Simulation summary

Task: estimate the r2SCAN+U, scaled to measurement result for double perovskite tricalcium tungstate.
Answer: Mn²⁺ luminescence energy from r2SCAN+U 1.77 eV

Q: What does r2SCAN+U, scaled to measurement give for CaSi2Se5 (Cmce, #64) (ion: Mn2+)?
A: The Mn²⁺ luminescence energy from r2SCAN+U is 1.54 eV.

Task: estimate the r2SCAN+U, scaled to measurement result for RbCd2Cl5 (Cmcm, #63).
Answer: Mn²⁺ luminescence energy from r2SCAN+U 2.03 eV